* CdAlSbS (Pna21): r2SCAN volume of the conventional unit cell 431.2 Å³, number of atoms in the cell 16, volume per atom 26.95 Å³
* In₃Sc₄Te (#65): r2SCAN volume of the conventional unit cell (Z = 2) 404.3 Å³
* Re₂NbTa (#12): SevenNet-0 (machine-learned potential) volume of the conventional unit cell 131.9 Å³, number of formula units Z 2, volume per atom 16.49 Å³
* ScLaSi₃ (#63): r2SCAN volume of the conventional unit cell 404.4 Å³, number of atoms in the cell 20
* Al₅Sr₅Si (#187): r2SCAN volume of the conventional unit cell (11 atoms) 307.2 Å³, volume per atom 27.93 Å³
* BiInS₂ (#12): TM volume of the conventional unit cell (Z = 4) 406.7 Å³
* Cs2UO2Cl4 (C2/m): PET-OMat-S+D3(BJ) (machine-learned potential) volume of the conventional unit cell 527.7 Å³, number of atoms in the cell 18
* TiMnSe₂ (#187): r2SCAN volume of the conventional unit cell (4 atoms) 74.60 Å³
* Dy2MgTiO6 (P21/c): r2SCAN volume of the conventional unit cell 224.6 Å³, number of formula units Z 2
* Mo3SiGe5 (C2): MACE-MPA-0 (machine-learned potential) volume of the conventional unit cell (Z = 2) 271.7 Å³
* Ge₂Bi₂Se₅ (#8): PBEsol volume of the conventional unit cell 477.4 Å³, number of formula units Z 2
* SrZnBiH (P3m1): PET-OMAD-S (machine-learned potential) volume of the conventional unit cell (Z = 1) 87.21 Å³, volume per atom 21.80 Å³
* ordered Mg₀.₄Zn₀.₆S₀.₄Se₀.₆ (#44): PBEsol volume of the conventional unit cell (20 atoms) 448.4 Å³, volume per atom 22.42 Å³
* Ni₃SrSb₃ (#167): r2SCAN volume of the conventional unit cell (hexagonal axes, Z = 6) 890.0 Å³
* GaPO4 (P6222): PBEsol volume of the conventional unit cell (18 atoms) 272.6 Å³, volume per atom 15.15 Å³
* Zr₆CN₄O (#5): r2SCAN volume of the conventional unit cell 294.5 Å³, number of formula units Z 2, volume per atom 12.27 Å³
* YScO₃ (yttrium scandate) (#194): PBEsol volume of the conventional unit cell 132.9 Å³, number of atoms in the cell 10
* ε-InAu₃: PET-OMat-S (machine-learned potential) volume of the conventional unit cell 150.8 Å³, number of formula units Z 2, volume per atom 18.85 Å³
* TaTe₂ (tantalum ditelluride) (#187): r2SCAN+D3(BJ) volume of the conventional unit cell 323.0 Å³, number of formula units Z 4
* BeZn2SeTe2 (P3m1): HSE06 volume of the conventional unit cell 148.4 Å³, number of formula units Z 1
* Zr₂N₂AtI (#15): PET-MAD-S 1.6+D3(BJ) (machine-learned potential) volume of the conventional unit cell 593.6 Å³, number of formula units Z 4, volume per atom 24.73 Å³
* NbY₆Se₁₂ (#148): HSE06 volume of the conventional unit cell (hexagonal axes, 57 atoms) 1517 Å³
* NbK₆AsSe₈ (#146): r2SCAN volume of the conventional unit cell (hexagonal axes, Z = 3) 1539 Å³
* W₃NbS₄Te₄ (#6): optB88-vdW volume of the conventional unit cell 277.8 Å³, number of atoms in the cell 12, volume per atom 23.15 Å³
* PbBaPI (#25): PBE volume of the conventional unit cell 195.7 Å³, number of formula units Z 1
* Ag₅Y (#12): PBEsol (remark: doubtful: it relaxed to a cell whose proportions differ from the given one's by over 8%) volume of the conventional unit cell (Z = 2) 221.5 Å³
* TaNaOCl₄ (#5): r2SCAN+rVV10 volume of the conventional unit cell (14 atoms) 311.5 Å³
* CuMg₂ (#164): WC volume of the conventional unit cell (6 atoms) 110.0 Å³
* In₆Ag₅ (#12): r2SCAN volume of the conventional unit cell (Z = 2) 477.2 Å³
* Ni₆Rh₃Sc₂Y (#12): r2SCAN volume of the conventional unit cell 332.2 Å³, number of atoms in the cell 24, volume per atom 13.84 Å³
* Sc₂(SO₄)₃ (scandium(III) sulfate) (#167): r2SCAN volume of the conventional unit cell (hexagonal axes) 1514 Å³, number of atoms in the cell 102
* LaHg2Te (Cmcm): r2SCAN+rVV10 volume of the conventional unit cell 455.4 Å³, number of formula units Z 4